Computed values

According to DFT (r2SCAN), Mg2PdZn3 (R-3m) has an elastic constant (C11) of 160 GPa, an elastic constant (C12) of 54.5 GPa, an elastic constant (C13) of 55.0 GPa, an elastic constant (C33) of 195 GPa, an elastic constant (C44) of 60.0 GPa and an elastic constant (C14) of 10.9 GPa. At the r²SCAN+rVV10 level, orthorhombic Ba5P2O2 (Ima2, #46) (at 300 K) shows a cubic forces at classical thermal displacements percent of harmonic of 20, a four phonon percent of heat carrying phonons scattering of 19 and a tunnelling percent of conductivity of 36. According to DFT (r2SCAN), tetragonal CrTa2Ti (P4/mmm, #123) has a quadrupole coupling size (Ta) of 251 MHz, a highest NQR line (Ta) of 53.9 MHz, a field gradient Vzz (Cr) of 0.44 ×10²¹ V/m², a field gradient's asymmetry (Cr) of 0.00, a quadrupole coupling size (Cr) of 1.60 MHz and a highest NQR line (Cr) of 0.798 MHz. According to DFT (r2SCAN), triclinic Cu6Rh2Ni (P-1, #2) has a states at the Fermi level of 0.57 per eV per atom. At the DFT (r2SCAN) level, orthorhombic AlCoY (Pnma, #62) shows a field gradient Vzz (Al) of 1.80 ×10²¹ V/m², a field gradient's asymmetry (Al) of 0.55, a quadrupole coupling size (Al) of 6.37 MHz and a highest NQR line (Al) of 1.82 MHz. At the HSE06 with spin–orbit coupling level, electrons in rutile SnO2 (P42/mnm) shows a highest power factor over relaxation time (300 K) of 2.0 ×10¹⁰ W/(m K² s), a highest power factor over relaxation time (600 K) of 5.5 ×10¹⁰ W/(m K² s) and a highest power factor over relaxation time (900 K) of 10 ×10¹⁰ W/(m K² s). At the r²SCAN with spin–orbit coupling level, tetragonal Hg4Te2SeS (I-42m, #121) (remark: The undoped crystal's own electrons and holes change the coefficient by 10 μV/K or more up to 10¹⁹ per cm³ at 300 K, up to 10²⁰ at 600 K and up to 10²⁰ at 900 K, and the second set's often at heavier doping and lower temperature too. Those values, of which some even have their sign reversed, hang on the gap, and on giving electrons and holes the same relaxation time. r2SCAN usually makes a gap too narrow. HSE06 gives these bands no gap) shows a undoped Seebeck coefficient (a, 300 K) of -68 μV/K, a undoped Seebeck coefficient (a, 600 K) of -47 μV/K, a undoped Seebeck coefficient (a, 900 K) of -36 μV/K, a undoped Seebeck coefficient (c, 300 K) of -15 μV/K, a undoped Seebeck coefficient (c, 600 K) of -45 μV/K and a undoped Seebeck coefficient (c, 900 K) of -47 μV/K. At the hybrid DFT (HSE06) level, tetragonal MgLaKTeO6 (I-4, #82) shows a calculated least direct gap of 4.53 eV and a calculated band gap with spin-orbit coupling of 4.54 eV.